At the TASK level, Ga2Si2O7 (space group C2/m) (-3.6% uniaxial strain along [001]) shows a theoretical Eg (direct) of 5.735 eV.